According to r2SCAN, FeTa₂B₂ (space group P4/mbm, #127) has a cell volume of 112.6 Å³ and a number of formula units Z of 2. At the r2SCAN level, Cs (space group I41/amd) shows a cell volume (4 atoms) of 504.4 Å³. At the r²SCAN+rVV10 level, Mn₂Nb (space group P6₃/mmc, #194) shows a cell volume (Z = 4) of 173.6 Å³ and a volume per atom of 14.47 Å³. At the r²SCAN+SOC level, B11 AuTi shows a cell volume of 66.96 Å³ and a number of formula units Z of 2. At the r²SCAN+rVV10 level, AuWSe3 (space group P-3m1) shows a cell volume of 210.5 Å³ and a number of atoms in the cell of 10. At the r2SCAN level, Bi2Zr6O15 (space group P-1) shows a cell volume (46 atoms) of 600.3 Å³. At the PET-OMat-S+D3(BJ) (machine-learned potential) level, ZnCdSSe (space group R3m, #160) shows a cell volume (hexagonal axes) of 286.6 Å³ and a number of formula units Z of 3. At the PBEsol level, AgAlS2 (space group P42/m) shows a cell volume of 207.8 Å³ and a number of atoms in the cell of 8.